Within r²SCAN, the 193Ir Mössbauer spectrum of CaLa₃Ir (P1̄) is found to have an Ir IS vs. Ir metal of 3.65 mm/s.
Within r²SCAN, RbGdO2 (R-3m) is found to have a net magnetic moment μ of 0.00 Bohr magnetons per atom.
ZrCuSn (P6₃mc) was studied in GGA-PBEsol, where its lowest zone-center optical phonon frequency (negative if imaginary) equals 90.78 cm-1.
Within r²SCAN, C15 HfW₂ (Fd3̄m) (lattice fixed to that of TaW₂) is found to have an average nearest-neighbor distance ⟨dNN⟩ of 2.791 angstrom and an average distance from the Hf site to its 16 nearest neighbors of 3.129 angstrom.
Within r²SCAN, Y₂MoO₆ (I4₁/acd) is found to have an rms atomic displacement of yttrium per Cartesian direction at 298 K of 0.069 angstrom, an rms atomic displacement of molybdenum per Cartesian direction at 298 K of 0.088 angstrom and an rms atomic displacement of oxygen per Cartesian direction at 298 K of 0.097 angstrom.
Hydrogen at an interstitial site (Hᵢ) in Be₂SnGeAs₄ (I4̄) (in the growth regime where the defect forms most readily) was studied in r2SCAN with HSE06 band edges, where its E_form at the VBM (q = +1) equals 1.35 eV, its E_form at the VBM (q = 0) equals 2.61 eV and its E_form at the VBM (q = -1) equals 3.04 eV.
Within r2SCAN+rVV10, BaTm2S4 (Pnma) is found to have a mean Bader atomic volume of barium of 25.3 Å³, a mean Bader atomic volume of thulium of 14.4 Å³ and a mean Bader atomic volume of sulfur of 29.5 Å³.
Within HSE, a (010)-oriented YSeO₃F surface (P2₁/m) (d_slab = 7.0 Å) is found to have a surface ionization potential of 7.52 eV.
Within r2SCAN+rVV10, P63/mmc V2AlC(0001) on Fm-3m Cu(111), fit 2 is found to have a work of separation of 4.30 J/m², a shortest nearest-neighbour distance across the interface of 2.40 angstrom and a contact potential difference V_CPD of 0.0258 eV.
Within r2SCAN shifted to the HSE06 gap, Ca₂GaAlO₅ (Cmc2₁) is found to have a direct optical absorption onset E_onset at 1 μm⁻¹ of 5.47 eV, a theoretical absorption onset relative to the band gap of 0.24 eV, a direct optical absorption onset E_onset at 10 μm⁻¹ of 6.28 eV, a linear absorption coefficient (direct transitions, 589 nm) of 0.00 per μm and a theoretical maximum power conversion efficiency of a 0.5 μm thick solar cell from direct absorption of 0.0 %.
Within r²SCAN, La12GaSi5 (Immm) is found to have an Im ε_inter at ħω = 0.5 eV of 67, an Im ε_inter at ħω = 0.75 eV of 47, an Im ε_inter at ħω = 1 eV of 36, an Im ε_inter at ħω = 1.25 eV of 34, an Im ε_inter at ħω = 1.5 eV of 28 and an Im ε_inter at ħω = 2 eV of 21.
Within r²SCAN, a (101)-oriented ZrNi₂P₂ surface (I4/mmm) (top layer Ni, then P) is found to have a work function of 4.61 eV.
Nb₄Cr (I4/m) was studied in PET-OMat-S (machine-learned potential) (remark: without LO-TO splitting), where its highest-frequency Γ mode without LO–TO splitting equals 226 cm-1.
Within r²SCAN, iron at an interstitial site (Feᵢ) in Ti₄N₃ (R3̄m) is found to have a binding energy (BE) of one additional Fe atom of -2.87 eV, a relaxation volume of one Fe interstitial of 12.1 Å³ and a net spin moment change of the simulation cell after inserting one iron atom of 0.00 Bohr magnetons.
Within r²SCAN, a (123̄2)-oriented Zr₃TiSn₄O₁₂ surface (R3m) is found to have a surface energy per unit area of 0.97 J/m².
Within r2SCAN+rVV10 with HSE06 band edges, praseodymium replacing tin (Pr(Sn)) in Zr₃Sn₂Se₈ (C2/m) (remark: 4f levels left out) is found to have a (0/+) charge transition level above the VBM of 0.90 eV and a (0/+) charge transition level below the CBM of 0.00 eV.